Computed values

Compound; Space group; Method; Result
Ca5Ba2; I4/mmm; DFT (r2SCAN); volume of the conventional unit cell (Z = 2) 695.2 Å³
rocksalt strontium oxide; -; DFT (LDA); volume of the conventional unit cell (8 atoms) 130.8 Å³
wurtzite mercury telluride; -; PET-OMAD-S (machine-learned potential); "volume of the conventional unit cell 138.5 Å³; number of formula units Z 2; volume per atom 34.62 Å³"
Ni2PI; Cm; DFT-PBE; "volume of the conventional unit cell (8 atoms) 146.3 Å³; volume per atom 18.28 Å³"